Computed values

Formula & Space group & System & Functional & Remark & Result \\
\hline
TbCrO4 & I41/amd & - & r2SCAN+rVV10 & 4f moments left out & total magnetic moment per atom 0.17 μ_B/atom \\
calcium peroxide & C2/c, No. 15 & - & r2SCAN shifted to the HSE06 gap & - & direct absorption edge (α = 1 μm⁻¹) 5.53 eV; theoretical absorption onset relative to the band gap 0.23 eV; direct absorption edge (α = 10 μm⁻¹) 5.84 eV; direct absorption coefficient at 589 nm 0.00 per μm; ideal PCE at 0.5 μm absorber thickness (direct transitions only) 0.0 % \\
Na4Cd3PuO8 & R-3m & - & r2SCAN shifted to the HSE06 gap & - & theoretical absorption onset relative to the band gap 0.64 eV; direct absorption edge (α = 10 μm⁻¹) 3.18 eV; direct absorption coefficient at 589 nm 0.14 per μm; ideal PCE at 0.5 μm absorber thickness (direct transitions only) 8.2 % \\
La3Ga4Al7 & C2/m & - & r2SCAN & metallic, and in good metals electrons carry most of the heat & Pugh's ratio B/G 1.43; vl 5.28 km/s; shear wave velocity 3.18 km/s; average sound velocity 3.51 km/s; characteristic Debye temperature Θ 382 K; minimal lattice thermal conductivity (k_min) 0.86 W m⁻¹ K⁻¹ \\
CdS0.6875Se0.3125/ZnSe on Hg0.6875Zn0.3125S(001) & - & - & HSE06+SOC & - & conduction band step from CdS0.6875Se0.3125 to ZnSe 0.792 eV; valence band step from ZnSe to CdS0.6875Se0.3125 -0.314 eV; theoretical band gap of CdS0.6875Se0.3125 1.731 eV; theoretical band gap of ZnSe 2.209 eV \\
melt-quenched amorphous Sb0.34Se0.24Te0.23Ge0.19 & - & - & r2SCAN+rVV10 & a learned potential made the glass & mass density (ρ) 5.449 g/cm^3; tensile modulus 22.926 GPa; average atomic coordination 2.800; mean bond length 2.699 Å; formation energy -0.026 eV/atom \\
Ga5AgRu4 & P4/mmm, No. 123 & - & r2SCAN & - & L* (CIELAB colour) 72; a* value -1; CIELAB yellow-blue coordinate b* 6; colour coordinate C* (CIELAB) 6 \\
zircon (ZrSiO4) & - & at 300 K & r2SCAN & - & median phonon MFP for thermal transport 55 nm; median group velocity of heat-carrying phonons 4.4 km/s; median lifetime of heat-carrying phonons 11 ps \\
Ti3Si4 & Cmcm, No. 63 & - & r2SCAN & - & bulk modulus 142 GPa \\
Sn6Ru4Gd & I-42m, No. 121 & Ru-99 Moessbauer spectrometry & r2SCAN & - & chemical isomer shift of Ru relative to ruthenium metal -0.50 mm/s; e²qQ for Ru 0.42 mm/s; electric field gradient Vzz at Ru 5.38 ×10²¹ V/m²; asymmetry parameter of the electric field gradient at Ru 0.18 \\
Cs2CrPu2Se6 & C2/m & - & r2SCAN+rVV10 & - & total magnetic moment per atom 1.09 μ_B/atom \\
Cr2Mg2O7 & P-1, No. 2 & - & r2SCAN+U & - & conduction-band effective mass 4.80 m₀ \\
calcium metatantalate & C2/m, No. 12 & - & r2SCAN & - & elastic Debye temperature θD 403.4 K \\
In2Ba & P6/mmm, No. 191 & - & PBEsol & - & frequency of the lowest Γ-point optical mode (negative values denote imaginary frequencies) 16.63 cm-1 \\
CdCaAsCl & R-3m, No. 166 & - & PET-OMAD-S+D3(BJ) (machine-learned potential) & - & formation energy -1.31 eV/atom \\
P6_3mc Ru7B3(0001) deposited on Fm-3m Pd(111) & - & - & r2SCAN+rVV10 & - & ideal work of separation 4.34 J/m2; minimum interfacial distance 2.50 Å; ΔΦ (Ru7B3 relative to Pd) -0.621 eV \\
Sn2Sb2Te4S & P-3m1, No. 164 & - & HSE06 & - & theoretical energy band gap 0.34 eV \\
Cu2Ag3V & P4/mmm, No. 123 & - & PET-MAD-S 1.6 (machine-learned potential) & not the ground state & formation energy 0.23 eV/atom \\
P6_3/m Si3N4(0001) deposited on P-3m1 SnS2(0001) & - & - & r2SCAN+rVV10 & - & ideal work of separation 0.376 J/m2; minimum interfacial distance 2.51 Å; dipole potential step across the interface 0.789 eV \\
Ir2CoFeTa2Mg2 & P-4m2, No. 115 & - & r2SCAN & - & plasma frequency ωp 3.42 eV; r.m.s. Fermi speed 4.20 ×10⁵ m/s; interconnect figure of merit ρλ 18.8 ×10⁻¹⁶ Ω m²; plasma frequency along the direction where it is lowest 3.16 eV; maximum plasma frequency 3.55 eV; ρλ product along the best axis 18.2 ×10⁻¹⁶ Ω m² \\
GaScTeO6 & P-31c, No. 163 & - & r2SCAN & - & static k value 14.4 \\
calcium scandate & Cmcm, No. 63 & interstitial calcium (Ca_i) & HSE06 & further charges may be stable & (+2/+1) level relative to the valence band maximum 4.37 eV; (+2/+1) level's depth below the conduction band minimum 0.12 eV; (+1/0) level relative to the valence band maximum 4.46 eV; (+1/0) level's depth below the conduction band minimum 0.03 eV \\
Ni2AlO2(BO3) & Pbam & - & r2SCAN+U & - & splitting between the top valence band and the next same-spin band 0.18 eV \\
NpRb2Cl8 & C2/m, No. 12 & Np-237 Moessbauer spectrometry & r2SCAN & - & Np Mössbauer isomer shift with respect to NpAl2 -5 mm/s \\